{"compound": "Na2CdGeTe2Se2", "space_group": "No. 5", "method": "DFT-HSE06", "unit cell volume (16 atoms) [Å³]": 462.6, "volume per atom [Å³]": 28.91}
{"compound": "TiVO4", "space_group": "Pca21", "method": "DFT-r2SCAN", "unit cell volume (24 atoms) [Å³]": 216.7}
{"compound": "silver metaborate", "space_group": "No. 122", "method": "DFT-r2SCAN", "unit cell volume [Å³]": 148.0, "number of formula units Z": 4, "volume per atom [Å³]": 9.253}
{"compound": "Fe6CN", "space_group": "No. 149", "method": "DFT-r2SCAN", "unit cell volume [Å³]": 81.36, "number of formula units Z": 1}
{"compound": "gadolinium hexaboride", "space_group": "No. 221", "method": "DFT-r2SCAN", "unit cell volume [Å³]": 68.92, "number of formula units Z": 1, "volume per atom [Å³]": 9.846}
{"compound": "Ti-Ga compound Ti3Ga", "space_group": "No. 221", "method": "DFT-PBEsol", "unit cell volume [Å³]": 62.64, "number of formula units Z": 1, "volume per atom [Å³]": 15.66}
{"compound": "CaAuCuSi2", "space_group": "F222", "method": "DFT-HSE06", "unit cell volume [Å³]": 352.5, "number of formula units Z": 4}
{"compound": "magnesium lanthanum vanadium oxide MgLa2VO6", "space_group": "No. 148", "method": "r2SCAN+D3(BJ)", "unit cell volume (hexagonal axes) [Å³]": 352.8, "number of formula units Z": 3}